First-principles data

PBEsol+DMFT predicts that cubic InCuIrTi (space group No. 216) (in the unit cell of ZrIrCuIn) has a maximum PM-phase persistent d-shell moment of 0.200 μB, a largest equal-time local magnetic moment of any d shell of 1.585 μB and a mass enhancement factor of 1.134.

DFT-r2SCAN gives rhombohedral Pd₄MgSrSb₂ (space group No. 166) an intensity reflection coefficient at 450 nm of 38 %, an intensity reflection coefficient at 550 nm of 58 %, an intensity reflection coefficient at 633 nm of 54 % and an intensity reflection coefficient at 650 nm of 54 %.